Calculated properties

Ti2NbGeC (Cmcm), spin-orbit: if heavy
functional: phonons alone in r2SCAN, at 300 K
phonon contribution to the electrical resistivity at room temperature at the r2SCAN level, with any spin-orbit coupling (SOC) correction included: 32.17 μΩ·cm
electron MFP at room temperature (r²SCAN, incl. SOC correction if any): 6.4 nm

Hf2ZrB4N (R-3m), spin-orbit: if heavy
functional: the Boltzmann equation for a metal (on r2SCAN's electron-phonon coupling, with PBEsol's spin-orbit correction)
phonon contribution to the electrical resistivity at room temperature at the r2SCAN level, with any spin-orbit coupling (SOC) correction included: 12.59 μΩ·cm
intrinsic (phonon-limited) resistivity along the easy transport direction at room temperature: 12.55 μΩ·cm
electrical resistivity anisotropy ratio (max/min): 1.01
electron MFP at room temperature (r²SCAN, incl. SOC correction if any): 13.5 nm
Drude relaxation time at room temperature (r2SCAN, with any spin-orbit correction): 15.4 fs
ρ(300 K) for 8 nm × 8 nm wire (r2SCAN, SOC-corrected where applicable): 32.2 μΩ·cm